compound & symmetry & functional & result \\
\hline
cubic Ba$_{2}$AuScO$_{6}$ & Fm-3m & r2SCAN+SOC & valence-band spin splitting 0.00 meV; valence-band spin-splitting strength α$_{v}$ 0.00 eV Å; conduction-band spin splitting 0.00 meV; spin-splitting strength α in the conduction band 0.00 eV Å \\
tetragonal Tl$_{2}$CdSnTe$_{4}$ & I-42m & r2SCAN+SOC & valence-band spin splitting 0.00 meV; conduction-band spin splitting 0.00 meV \\
orthorhombic Li$_{2}$AgIBr$_{2}$ & Cmc2$_{1}$ & r2SCAN+SOC & valence-band spin splitting 14 meV; valence-band spin-splitting strength α$_{v}$ 0.21 eV Å; conduction-band spin splitting 0.00 meV; spin-splitting strength α in the conduction band 0.06 eV Å \\
YPaSe4 & C2/m & r2SCAN+SOC & valence-band spin splitting 0.00 meV; valence-band spin-splitting strength α$_{v}$ 0.00 eV Å; conduction-band spin splitting 0.00 meV; spin-splitting strength α in the conduction band 0.00 eV Å \\
trigonal IrBr$_{3}$ & P-31m & r2SCAN+SOC & valence-band spin splitting 0.00 meV; valence-band spin-splitting strength α$_{v}$ 0.00 eV Å; conduction-band spin splitting 0.00 meV; spin-splitting strength α in the conduction band 0.00 eV Å \\
rhombohedral RbPaN$_{2}$ & R-3m & r2SCAN+SOC & valence-band spin splitting 0.00 meV; valence-band spin-splitting strength α$_{v}$ 0.00 eV Å; conduction-band spin splitting 0.00 meV; spin-splitting strength α in the conduction band 0.00 eV Å \\
rhombohedral SrCaAg$_{2}$Cl$_{6}$ & R3 & r2SCAN+SOC & valence-band spin splitting 0.00 meV; valence-band spin-splitting strength α$_{v}$ 0.07 eV Å; conduction-band spin splitting 0.00 meV \\
tetragonal Ba$_{2}$HfSe$_{4}$ & I4/mmm & r2SCAN+SOC & valence-band spin splitting 0.00 meV; valence-band spin-splitting strength α$_{v}$ 0.00 eV Å; conduction-band spin splitting 0.00 meV; spin-splitting strength α in the conduction band 0.00 eV Å \\
tetragonal Rb$_{2}$ZrIBr$_{5}$ & I4mm & r2SCAN+SOC & valence-band spin splitting 0.00 meV; conduction-band spin splitting 0.00 meV \\
monoclinic K$_{2}$C$_{3}$O$_{5}$N$_{4}$ & P2$_{1}$/c & r2SCAN+SOC & valence-band spin splitting 0.00 meV; valence-band spin-splitting strength α$_{v}$ 0.00 eV Å; conduction-band spin splitting 0.00 meV; spin-splitting strength α in the conduction band 0.00 eV Å \\
TlMgF5 & C2/c & r2SCAN+SOC & valence-band spin splitting 0.00 meV; valence-band spin-splitting strength α$_{v}$ 0.00 eV Å; conduction-band spin splitting 0.00 meV; spin-splitting strength α in the conduction band 0.00 eV Å \\
monoclinic (NO$_{2}$)ClO$_{4}$ & C2/c & r2SCAN+SOC & valence-band spin splitting 0.00 meV; valence-band spin-splitting strength α$_{v}$ 0.00 eV Å; conduction-band spin splitting 0.00 meV; spin-splitting strength α in the conduction band 0.00 eV Å \\